When Ni (fcc, Fm-3m) is measured, the mean surface energy is 1.8 J/m². The (10-11) facet of rhombohedral Ni in R-3m, no. 166 (10.5 Å film) was studied in BEEF-vdW (remark: doubtful: it includes the strain energy of another functional's geometry), where its surface energy equals 2.01 J/m².